First-principles data

At the DFT (PBEsol) level, Pb3Ge2O7 [R-3c] shows a cell volume (hexagonal axes) of 3693 Å³ and a number of atoms in the cell of 216.
According to EAM (force field), MoAg [P21/m] (remark: doubtful) has a volume of the conventional unit cell (4 atoms) of 69.87 Å³ and a volume per atom of 17.47 Å³.
At the r²SCAN+U level, Li6CuFe2O10 [C2/m] shows a cell volume of 331.4 Å³ and a number of formula units Z of 2.
At the hybrid DFT (HSE06) level, In3Se [Imm2] shows a unit cell volume (Z = 2) of 218.9 Å³.
At the r²SCAN+D3(BJ)-ATM+SOC level, W3Mo4 [I4/mmm] shows a conventional cell volume (Z = 2) of 219.2 Å³.
At the DFT (r2SCAN) level, o-phosphoric anhydride shows a cell volume (56 atoms) of 709.0 Å³.
At the WC level, CuAg3I4 [P-43m] shows a conventional cell volume of 252.9 Å³ and a number of formula units Z of 1.
According to DFT (LDA), perovskite-type Sc3InB has a unit cell volume (Z = 1) of 96.67 Å³ and a volume per atom of 19.33 Å³.
According to r²SCAN+rVV10, Dy6FeTe2 [P-62m] has a unit cell volume of 235.7 Å³ and a number of atoms in the cell of 9.
According to DFT (r2SCAN), CoNi2 [Immm] has a unit cell volume (6 atoms) of 63.36 Å³.
At the MACE-MPA-0 (machine-learned potential) level, W2Mo [Fmmm] shows a unit cell volume of 191.0 Å³ and a number of formula units Z of 4.
According to MACE-MPA-0 (machine-learned potential), InAl5N6 [Cm] has a unit cell volume of 274.7 Å³, a number of atoms in the cell of 24 and a volume per atom of 11.45 Å³.
At the DFT (r2SCAN) level, MgCu2SiS4 [Pmn21] shows a cell volume V (Z = 2) of 298.1 Å³.
At the MS-B86bl level, LaScSe2 [R-3m] shows a unit cell volume (hexagonal axes) of 290.6 Å³ and a number of atoms in the cell of 12.
According to DFT (PBEsol), chalcopyrite CuBTe2 has a unit cell volume of 338.7 Å³, a number of atoms in the cell of 16 and a volume per atom of 21.17 Å³.
At the DFT (PBEsol) level, Mg3Mn4O7 [Immm] shows a conventional cell volume of 279.2 Å³ and a number of atoms in the cell of 28.
According to r²SCAN+rVV10, LiBa2TiO6 [Fm-3m] (remark: doubtful) has a volume of the conventional unit cell (40 atoms) of 524.5 Å³.
According to DFT (PBEsol), LiGeSe [P-3m1] has a volume of the conventional unit cell (6 atoms) of 133.3 Å³.
According to DFT (r2SCAN), Sc3Ga5O12 [Ia-3d] has a cell volume (Z = 8) of 1706 Å³.
According to DFT (r2SCAN), KCrUO6(NO3) [P21/c] has a conventional cell volume (Z = 4) of 846.6 Å³.
According to SevenNet-0+D3(BJ) (machine-learned potential), Bi2Si3O9 [P63/m] has a unit cell volume of 386.9 Å³ and a number of atoms in the cell of 28.
At the SevenNet-0 (machine-learned potential) level, ZnInAl [P4mm] (remark: doubtful: it relaxed to a cell whose proportions differ from the given one's by over 8%) shows a unit cell volume (3 atoms) of 62.47 Å³ and a volume per atom of 20.82 Å³.
According to DFT (PBEsol), BaScIr6Si4 [P6/mmm] has a cell volume V of 197.2 Å³ and a number of formula units Z of 1.
At the PET-OMAD-S (machine-learned potential) level, SnWO5 [Pmc21] shows a cell volume V (Z = 2) of 221.1 Å³.